Calculated properties

rubidium uranium bromide (Rb₂UBr₆) (P2₁/c, monoclinic)
functional: r2SCAN+U
magnetic moment per formula unit: 2.00 μB

strontium iron oxide (Sr₄Fe₄O₁₁) (Pmmm, orthorhombic)
functional: r2SCAN meta-GGA
magnetic moment per formula unit: 0.00 μB

radium molybdenum oxide (Ra₃MoO₆) (R3̄, rhombohedral)
functional: r2SCAN meta-GGA
magnetic moment per formula unit: 0.00 μB

cesium copper plutonium selenide (CsCuPuSe₃) (Cmcm, orthorhombic)
functional: r2SCAN+rVV10
magnetic moment per formula unit: 0.00 μB

Al2SbAs (P-4m2)
functional: HSEsol
magnetic moment per formula unit: 0.00 μB

intermetallic LaPtAu (Pnma, orthorhombic)
functional: DFT (PBEsol)
magnetic moment per formula unit: 0.00 μB

sillenite-type Bi₁₂GeO₂₀
functional: HSE06 hybrid DFT
magnetic moment per formula unit: 0.00 μB

intermetallic GdHf₂Al₂ (P4₂/mnm, tetragonal)
functional: PBE+U
remark: another spin order may be lower
magnetic moment per formula unit: 8.08 μB

intermetallic NaLi₃Hg₂ (P6/mmm, hexagonal)
functional: r2SCAN meta-GGA
magnetic moment per formula unit: 0.00 μB

Pm2O3 (C2/m)
functional: r2SCAN meta-GGA
remark: 4f moments left out
magnetic moment per formula unit: 0.00 μB

thallium lanthanum selenide (TlLaSe₄) (P4/nbm, tetragonal)
functional: r2SCAN+rVV10
magnetic moment per formula unit: 0.00 μB

Ba₂CuO₆Te (I4/mmm, tetragonal)
functional: DFT (PBEsol)
remark: other calculations of this phase find no net moment
magnetic moment per formula unit: 0.98 μB

intermetallic MnFe₈Pd₂Ni (Pmm2, orthorhombic)
functional: r2SCAN meta-GGA
remark: another spin order may be lower
magnetic moment per formula unit: 27.03 μB

lithium thorium germanide (Li₄ThGe₂) (R3̄m, rhombohedral)
functional: r2SCAN+rVV10
magnetic moment per formula unit: 0.00 μB

manganese iron cobalt germanide (MnFeCo₄Ge₂) (P4/mmm, tetragonal)
functional: r2SCAN meta-GGA
magnetic moment per formula unit: 11.00 μB

hafnium tungsten titanium oxide (HfWTi₂O₈) (Cmm2, orthorhombic)
functional: r2SCAN+rVV10
remark: another spin order may be lower
magnetic moment per formula unit: 2.01 μB